Computed values

[AM05] NiCr2O4 (Fd-3m): total magnetic moment = 1.00 μB per formula unit
[r2SCAN+rVV10] Mo1 Ni2 Se5 (P3m1, No. 156) (remark: the magnetic order is undecided): total magnetic moment = 0.25 μB per formula unit
[DFT (LDA)] Ir2 Mg1 Ti1 (Fm-3m, No. 225): total magnetic moment = 0.00 μB per formula unit
[DFT (r2SCAN)] Mn2AlB2 MAB phase (Cmmm, No. 65) (remark: other calculations of this phase find no net moment): total magnetic moment = 0.89 μB per formula unit
[DFT (r2SCAN)] CaIr (P63/mmc): total magnetic moment = 0.00 μB per formula unit
[r2SCAN+D3(BJ)] S3 Se1 V1 W1 (P3m1, No. 156) (remark: another spin order may be lower): total magnetic moment = 0.95 μB per formula unit
[DFT (r2SCAN)] rhombohedral CaC6: total magnetic moment = 0.00 μB per formula unit
[DFT-PBE] HfB2 (R-3m): total magnetic moment = 0.00 μB per formula unit
[DFT (r2SCAN)] AgNbO3 (C2/m): total magnetic moment = 0.00 μB per formula unit
[DFT (r2SCAN)] C2 N2 S2 Sr1 (C2/c, No. 15): total magnetic moment = 0.00 μB per formula unit
[r2SCAN+U] Cr2ClF5 (Pmn21): total magnetic moment = 0.00 μB per formula unit
[WC] Au2 Mn1 (I4/mmm, No. 139): total magnetic moment = 3.95 μB per formula unit
[r2SCAN+rVV10] Co1 Na2 Se2 (Ibam, No. 72): total magnetic moment = 0.00 μB per formula unit
[DFT (r2SCAN)] EuPtAlZn2 (Imm2) (remark: another spin order may be lower): total magnetic moment = 6.99 μB per formula unit
[DFT (r2SCAN)] HgCd2ZnSe4 (I-42m): total magnetic moment = 0.00 μB per formula unit
[DFT (r2SCAN)] Fe2AlB2 (Cmmm): total magnetic moment = 2.99 μB per formula unit